Simulation summary

Calculations on a (111) slab of WAl (space group Fd3̄m) (10.8-Å-thick slab) with HSE06 yield an electronic DOS in a window of about ±0.2 eV centered on the Fermi energy of 0.295 states/eV per atom.
Calculations on TaMoN (space group P4/nmm) with PBEsol yield an electronic DOS in a window of about ±0.2 eV centered on the Fermi energy of 0.265 states/eV per atom.
With AM05, we obtain for Ca₂ScCu₄Ge₃ (space group P4̄m2) an electronic DOS in a window of about ±0.2 eV centered on the Fermi energy of 0.418 states/eV per atom.
Calculations on W₂Nb (space group Cmcm) ((100) plane strained biaxially by -2.4%) with r2SCAN yield an electronic DOS in a window of about ±0.2 eV centered on the Fermi energy of 0.403 states/eV per atom, a strain energy E_s of 31.31 meV/atom and a direction-averaged in-plane stress σ_ip (positive for tension) of -12.80 GPa.